Simulation summary

[r2SCAN+rVV10] CoScTe in F-43m: volume of the unit cell (Z = 4) = 215.8 Å³, volume per atom = 17.98 Å³
[DFT-PBEsol] K2PtCl6-type rubidium hafnium chloride: volume of the unit cell (36 atoms) = 1029 Å³
[DFT (r2SCAN)] Li10Hg2O7 in Fmm2: volume of the unit cell = 775.2 Å³, number of atoms in the cell = 76
[rev-vdW-DF2] KTlO in R-3m: volume of the unit cell (hexagonal axes, Z = 6) = 423.6 Å³
[DFT-PBEsol] Ti2PdIn in I4/mmm: volume of the unit cell (Z = 2) = 133.0 Å³, volume per atom = 16.62 Å³
[DFT-PBEsol] CsKNaAs in P-3m1: volume of the unit cell (Z = 2) = 283.6 Å³, volume per atom = 35.45 Å³
[DFT (r2SCAN)] NaCo(CO3)2 in P-31c: volume of the unit cell = 194.2 Å³, number of atoms in the cell = 20, volume per atom = 9.710 Å³
[DFT-PBEsol] Ca2GeS4 in Fddd: volume of the unit cell = 1367 Å³, number of formula units Z = 8